Simulation summary

chalcopyrite GaAgSe2 was studied in r2SCAN+rVV10 shifted to the HSE06 gap, where its refractive index n (λ → ∞) equals 2.69, its electronic dielectric constant equals 7.22, its real part of the complex refractive index at 589 nm equals 2.97, its long-wavelength Δn equals 0.043, its birefringence Δn at 589 nm equals 0.142 and its direct optical absorption onset E_onset at 1 μm⁻¹ equals 1.59 eV. In the lab, it shows a refractive index of 2.57 (chalcopyrite), an electronic permittivity of 6.8 (298 K) and a size of the birefringence of 0.033 (at 10600 nm).